Computed values

KTa0.5Sb0.5O3/Sr0.5Pb0.5Sn0.5Ge0.5O3 on SrTiO3(001) by a dielectric-dependent hybrid+SOC (remark: this method failed a lab check: barrier for electrons) → CBM of Sr0.5Pb0.5Sn0.5Ge0.5O3 relative to KTa0.5Sb0.5O3 -1.768 eV
Ge0.25Si0.75/silicon heterojunction, (001) orientation, at the in-plane lattice constant of Ge by HSE06+SOC → CBM of Si relative to Ge0.25Si0.75 -0.196 eV, VBM of Ge0.25Si0.75 relative to Si 0.127 eV, calculated energy gap of Ge0.25Si0.75 0.537 eV, calculated energy gap of Si 0.469 eV [experimental value: the interface of Si with Si0.75Ge0.25: conduction band offset 0 eV (in size, film, strained, on unstrained Si (y = 0), error 60 meV, in situ x-ray photoemission); the interface of Si0.75Ge0.25 with Si: valence band offset 0.13 eV (Si0.75Ge0.25's edge is the higher)]
Sr0.5Pb0.5Sn0.75Ti0.25O3/SrGeO3 on SrTiO3(001) by a dielectric-dependent hybrid+SOC (remark: this method failed a lab check: barrier for electrons) → CBM of SrGeO3 relative to Sr0.5Pb0.5Sn0.75Ti0.25O3 -2.292 eV
Al0.5Ga0.5As0.25Sb0.75/indium phosphide heterojunction, (001) orientation, at the in-plane lattice constant of Al0.5Ga0.5As0.25Sb0.75 by HSE06+SOC → CBM of InP relative to Al0.5Ga0.5As0.25Sb0.75 -0.707 eV, VBM of Al0.5Ga0.5As0.25Sb0.75 relative to InP 0.589 eV, calculated energy gap of Al0.5Ga0.5As0.25Sb0.75 1.26 eV, calculated energy gap of InP 1.14 eV
Al0.125Ga0.875As0.625P0.375/gallium arsenide heterojunction, (001) orientation, at the in-plane lattice constant of GaAs by HSE06+SOC → CBM of GaAs relative to Al0.125Ga0.875As0.625P0.375 -0.254 eV, VBM of Al0.125Ga0.875As0.625P0.375 relative to GaAs -0.176 eV, calculated energy gap of Al0.125Ga0.875As0.625P0.375 1.734 eV, calculated energy gap of GaAs 1.304 eV
Sr0.5Pb0.5Sn0.5Ti0.5O3/bismuth scandate heterojunction, (001) orientation, at the in-plane lattice constant of PbTiO3 by a dielectric-dependent hybrid+SOC (remark: this method failed a lab check: barrier for electrons) → CBM of BiScO3 relative to Sr0.5Pb0.5Sn0.5Ti0.5O3 0.016 eV
aluminum arsenide/Al0.0625Ga0.9375As0.1875Sb0.8125 heterojunction, (001) orientation, at the in-plane lattice constant of In0.375Al0.625As by HSE06+SOC → CBM of Al0.0625Ga0.9375As0.1875Sb0.8125 relative to AlAs 0.231 eV, VBM of AlAs relative to Al0.0625Ga0.9375As0.1875Sb0.8125 -1.24 eV, calculated energy gap of AlAs 1.74 eV, calculated energy gap of Al0.0625Ga0.9375As0.1875Sb0.8125 0.726 eV
Ga0.4375In0.5625As/In0.4375Al0.4375Ga0.125As0.8125Sb0.1875 heterojunction, (001) orientation, at the in-plane lattice constant of InP by HSE06+SOC → CBM of In0.4375Al0.4375Ga0.125As0.8125Sb0.1875 relative to Ga0.4375In0.5625As 0.525 eV, VBM of Ga0.4375In0.5625As relative to In0.4375Al0.4375Ga0.125As0.8125Sb0.1875 0.0203 eV, calculated energy gap of Ga0.4375In0.5625As 0.601 eV, calculated energy gap of In0.4375Al0.4375Ga0.125As0.8125Sb0.1875 1.15 eV